Computed values

Compound, Space group, System, Method, Remark, Result, experiment
ZrIn2F6, P-3m1, "Tl_In, 25% Tl", r²SCAN+rVV10, -, cell parameter a 6.077 angstrom; c-axis lattice parameter 4.800 angstrom; mean distance between the dopant and its 3 nearest neighbours 2.710 angstrom; volume change per atom -2.710 %, -
corundum-type Ta2Mg4O9, P-3c1, -, B3LYP, -, theoretical minimum direct energy gap 6.26 eV, -
AgLiO, I4/mmm, -, r2SCAN meta-GGA, -, atomic volume 13.2 Å3/atom, -
LaIrGe3, I4mm, -, r2SCAN meta-GGA, -, atomic volume 20.0 Å3/atom, -
P-1 Ca2V2O7(001)/P-4m2 Ga2AsP(100) [zincblende (110)] junction, -, -, r²SCAN+rVV10, -, ideal work of separation (W_sep) 0.539 J m⁻²; shortest film–substrate distance 2.00 angstrom; interface dipole barrier -1.21 eV, -
C10H12Br2O4, P2_1/c, -, r²SCAN+rVV10, -, NN C–H separation 1.08 angstrom; NN C–O separation 1.22 angstrom; NN C–Br separation 1.97 angstrom, -
hexagonal WC, P-6m2, "+3% biaxial strain in the (11-20) plane, other dimensions held", r2SCAN meta-GGA, -, theoretical band-gap energy 0.00 eV, "unstrained WC (P-6m2): band gap = 0 eV (a metal, no gap)"
CrTi4, I4/m, -, r2SCAN meta-GGA, -, atomic volume 16.0 Å3/atom, -
V2AuN, R-3m, -, r2SCAN meta-GGA, -, worst-axis resistivity scaling figure of merit ρ_0 × λ 31.5 ×10⁻¹⁶ Ω m², -
VMnTlSe3, Cmcm, -, r2SCAN meta-GGA, -, N(E_F) with SOC 0.21 per eV per atom, -
BiSiTe3, P-31m, "(11-26) surface, ending in Te (out of BiSiTe3) over Si0.5Te1.5 (out of BiSiTe3), BiSi0.5Te1.5 (out of BiSiTe3), BiSiTe2 (out of BiSiTe3) and BiSiTe3", r²SCAN+rVV10, -, directionally averaged tensile surface stress 0.1 N/m, -
Sn2Ir, Fm-3m, -, rSCAN, doubtful: it includes the strain energy of another functional's geometry, enthalpy of formation -0.32 eV atom⁻¹, -
TaY3O7, C222_1, conduction electrons, HSE06+SOC, -, Seebeck coefficient at 300 K and a carrier concentration of 1e+18 cm⁻³ -573 uV/K; Seebeck coefficient at 300 K and a carrier concentration of 1e+19 cm⁻³ -377 uV/K; Seebeck coefficient at 300 K and a carrier concentration of 1e+20 cm⁻³ -199 uV/K; Seebeck coefficient at 300 K and a carrier concentration of 1e+21 cm⁻³ -69 uV/K, -
ScBa2O3F, I4mm, Cr_Sc, r²SCAN with HSE06 band edges, -, unpaired-electron count n_unp at a net charge of +3 0.00; unpaired-electron count n_unp at a net charge of +2 1; unpaired-electron count n_unp at a net charge of +1 2; unpaired-electron count n_unp at a net charge of 0 3; unpaired-electron count n_unp at a net charge of -1 4, -
MgSnHfN, Cmcm, on the lattice of HfSnZnN, DFT-LDA, -, theoretical band-gap energy 0.00 eV, -
Sr2SeAt2, P-3m1, -, HSE06 hybrid DFT, -, theoretical band-gap energy 3.41 eV, -
CoFe2(AsO4)2(OH)2·4H2O, P2_1/c, -, r²SCAN+U, -, spin splitting between the valence band edges 0.28 eV; absolute difference between majority- and minority-spin CBM energies 0.01 eV, -
BaAg2SiTe3Se, P1, -, r²SCAN+rVV10, -, shear modulus of elasticity 12.6 GPa; Young's modulus of elasticity 33.3 GPa; Poisson's coefficient ν 0.32; density 5.83 g/cm^3; B 27.8 GPa; A_U 1.5, -
Y3P2Se, P-3m1, -, r2SCAN meta-GGA, -, atomic volume 23.3 Å3/atom, -
Ag2MgY, Fm-3m, -, r2SCAN meta-GGA, -, atomic volume 21.1 Å3/atom, -
Al2Zn2MgBa, P-3m1, -, r2SCAN meta-GGA, -, mean Bader effective charge Q_B of Ba 1.15 e; mean Bader effective charge Q_B of Mg 1.55 e; mean Bader effective charge Q_B of Zn -1.40 e; mean Bader effective charge Q_B of Al 0.05 e, -
russellite WBi2O6, -, "Pb_Bi, site 4a at 0.02 0.08 0", r²SCAN with HSE06 band edges, -, "zero-phonon line energy E_ZPL for capture of an electron by the defect with charge 0 2.36 eV; relaxation energy E_rel (electron capture, initial charge 0) 0.93 eV; average vibrational quantum for electron capture by a centre of charge 0 56 meV; lower limit of the Huang-Rhys parameter for electron capture at q = 0 16.6; classical barrier for nonradiative electron capture in the 0 charge state 0.55 eV; emission maximum assuming radiative electron capture by a center of charge 0 1.43 eV", -
R-3m NaYS2(0001)/I-42d CuGaSe2(101) heterostructure, -, -, r²SCAN+rVV10 with HSE06 band edges, -, valence band lineup (NaYS2 measured from CuGaSe2) -0.115 eV; conduction band lineup (NaYS2 measured from CuGaSe2) 1.70 eV, -
In3Bi3S8, R-3m, holes, r²SCAN+SOC, "The undoped crystal's own electrons and holes change the coefficient by 10 μV/K or more up to 10²¹ per cm³ at 300 K, up to 10²¹ at 600 K and up to 10²¹ at 900 K, and the second set's often at heavier doping and lower temperature too. Those values, of which some even have their sign reversed, hang on the overlap, and on giving electrons and holes the same relaxation time. r2SCAN can close a real gap. HSE06 gives these bands no gap", Seebeck coefficient at 600 K and a carrier concentration of 1e+18 cm⁻³ -4 uV/K; Seebeck coefficient at 600 K and a carrier concentration of 1e+19 cm⁻³ -5 uV/K; Seebeck coefficient at 600 K and a carrier concentration of 1e+20 cm⁻³ -5 uV/K; Seebeck coefficient at 600 K and a carrier concentration of 1e+21 cm⁻³ -8 uV/K, -
TiSc2N3, I4/mmm, -, HSE06 hybrid DFT, -, lowest optical-branch frequency at the BZ center (negative for an imaginary mode) 250.8 1/cm, -
C24H34N2O12, P-1, -, r²SCAN+SOC, -, spin splitting of the valence band 0.00 meV; valence-band spin-splitting constant 0.00 eV Å; spin-orbit-induced spin splitting in the conduction band 0.00 meV; SOC-induced spin-splitting parameter α (conduction band) 0.00 eV Å, -
C4H11BBrF4N, P2_1/m, -, r²SCAN+SOC, -, spin splitting of the valence band 0.00 meV; valence-band spin-splitting constant 0.00 eV Å; spin-orbit-induced spin splitting in the conduction band 0.00 meV; SOC-induced spin-splitting parameter α (conduction band) 0.00 eV Å, -
CuNi8Co4, C2/m, -, r2SCAN meta-GGA, -, number of electrons in occupied 3d states per Co atom 7.7; mean energy of the filled cobalt 3d states measured from the Fermi level -3.12 eV; number of electrons in occupied 3d states per Ni atom 8.8; mean energy of the filled nickel 3d states measured from the Fermi level -2.41 eV; number of electrons in occupied 3d states per Cu atom 9.7; mean energy of the filled copper 3d states measured from the Fermi level -3.29 eV, -
NbSe2Cl2, -, two-dimensional crystal, GLLB-SC, -, electron effective mass m* 1.33 m_0, -
HfRu on a ZnO(0001) substrate, -, -, r²SCAN with HSE06 band edges, this method failed its lab check, n-type Schottky barrier -0.43 eV; p-type Schottky barrier 2.93 eV, -
Sr3ScTi2O9, P-3m1, -, r2SCAN meta-GGA, -, lightness (L*) 41; a* (CIELAB colour) -1; color parameter b* -6; metric chroma C*_ab 6, -
K2NpIr3O12, R-3m, -, r2SCAN meta-GGA, -, spontaneous magnetization 0.024 T; spin polarization ratio at the Fermi level -7 %, -